CaTi2Ir2 in I4/mmm was studied in DFT-HSE06, where its volume of the conventional unit cell equals 192.7 Å³, its number of formula units Z equals 2 and its volume per atom equals 19.27 Å³. LaAu4Sn12 in Im-3 was studied in DFT-r2SCAN, where its unit cell volume equals 886.0 Å³ and its number of atoms in the cell equals 34. Within DFT-PBEsol, CsLuCl4 in P4_2/nmc is found to have a unit cell volume of 468.1 Å³ and a number of atoms in the cell of 12. In3AlS6 in R3 was studied in PET-OMat-S+D3(BJ) (machine-learned potential), where its unit cell volume (hexagonal axes, 30 atoms) equals 622.2 Å³. Y2Ni3Cu in P6_3/mmc was studied in DFT-r2SCAN, where its unit cell volume equals 185.8 Å³ and its number of formula units Z equals 2. Within DFT-r2SCAN, Y2Ru3Au in R-3m is found to have a unit cell volume (hexagonal axes, 18 atoms) of 329.3 Å³. Within PET-MAD-S 1.6+D3(BJ) (machine-learned potential), Ga5As4Sb in R3m is found to have a unit cell volume (hexagonal axes) of 708.3 Å³ and a number of formula units Z of 3. Within DFT-PBEsol, KCdSb in P4/nmm is found to have a unit cell volume of 186.9 Å³, a number of atoms in the cell of 6 and a volume per atom of 31.15 Å³. Within DFT-r2SCAN, CaCdUF8 in I-4m2 is found to have a cell volume (22 atoms) of 327.6 Å³ and a volume per atom of 14.89 Å³. Within SevenNet-l3i5 (machine-learned potential), Tl2Pb2CuO6 in I4/mmm is found to have a volume of the conventional unit cell of 341.1 Å³ and a number of formula units Z of 2. Within MACE-MPA-0 (machine-learned potential), BaSrB2Se5 in P1 is found to have a unit cell volume of 276.4 Å³, a number of formula units Z of 1 and a volume per atom of 30.71 Å³. Within rev-vdW-DF2, HfTi2S6 in P-31m is found to have a unit-cell volume of 178.7 Å³ and a number of formula units Z of 1. LiHfAu in P4/nmm was studied in DFT-r2SCAN, where its volume of the unit cell equals 106.3 Å³ and its number of atoms in the cell equals 6. Within DFT-PBEsol, cubic HgF2 is found to have a volume of the unit cell of 170.8 Å³, a number of atoms in the cell of 12 and a volume per atom of 14.24 Å³. NaZn4Al in P-6m2 was studied in DFT-r2SCAN, where its volume of the unit cell (6 atoms) equals 102.7 Å³. Within DFT-r2SCAN, Au3In2Sn in P2_1/m is found to have a volume of the unit cell of 272.0 Å³, a number of atoms in the cell of 12 and a volume per atom of 22.67 Å³. Within rev-vdW-DF2, Bi2As2Se3Te3 in R3m is found to have a volume of the unit cell (hexagonal axes) of 853.5 Å³, a number of atoms in the cell of 30 and a volume per atom of 28.45 Å³. Within PET-MAD-S 1.6 (machine-learned potential), PbZnSe2 in P-4m2 is found to have a cell volume of 120.9 Å³ and a number of formula units Z of 1. Within DFT-r2SCAN, Sr3Tm4O9 in R3 is found to have a conventional cell volume (hexagonal axes, 48 atoms) of 741.1 Å³ and a volume per atom of 15.44 Å³. Within r2SCAN+D4, ZnAl2GeN4 in Pmn2_1 is found to have a cell volume of 172.8 Å³ and a number of atoms in the cell of 16. LuIn2Al in P4/mmm was studied in DFT-PBE, where its unit cell volume (Z = 1) equals 89.45 Å³. Ga6NP5 in C222 was studied in GFN1-xTB (tight binding), where its unit cell volume equals 499.7 Å³, its number of atoms in the cell equals 24 and its volume per atom equals 20.82 Å³. K2PdHg2Cl8 in C2/m was studied in DFT-r2SCAN, where its cell volume V equals 701.1 Å³ and its number of formula units Z equals 2. Within DFT-r2SCAN, HfPtSi in F-43m is found to have a cell volume of 222.8 Å³ and a number of atoms in the cell of 12. Hf3GeCN in P-3m1 was studied in DFT-r2SCAN, where its unit cell volume (Z = 2) equals 171.7 Å³ and its volume per atom equals 14.31 Å³. Ta2AuAl in I4/mmm was studied in DFT-PBEsol, where its cell volume equals 132.0 Å³, its number of atoms in the cell equals 8 and its volume per atom equals 16.50 Å³. Within PW91, NiCu3 in Pm-3m is found to have a unit cell volume of 46.04 Å³ and a number of formula units Z of 1. Li4NbSe2Cl3 in P-6m2 was studied in HSE06+D3, where its volume of the unit cell (Z = 1) equals 159.0 Å³. Pt3Ni3Zn2 in Pmmm was studied in SevenNet-0 (machine-learned potential), where its unit-cell volume (8 atoms) equals 107.7 Å³. HgInPSe in R3m was studied in PET-OMat-S (machine-learned potential), where its volume of the conventional unit cell (hexagonal axes) equals 340.3 Å³ and its number of atoms in the cell equals 12. Within r2SCAN+rVV10, Co3Pt7 in C2/m is found to have a unit cell volume of 281.6 Å³ and a number of atoms in the cell of 20. InAlSe3 in Cc was studied in DFT-r2SCAN, where its volume of the conventional unit cell (20 atoms) equals 554.8 Å³ and its volume per atom equals 27.74 Å³.